Computed values

| crystal | symmetry | functional | unit cell volume [Å³] | number of atoms in the cell |
|---|---|---|---|---|
| AlCa₃O | Pm3̄m, cubic | DFT-LDA | 107.1 | 5 |